Calculated properties

Task: estimate the r2SCAN+rVV10 result for P41212 SiO2(101) on monolayer HfSe2, which rearranged (remark: this method missed its lab check).
Answer: zero-frequency relative permittivity of the film in the normal direction 4.05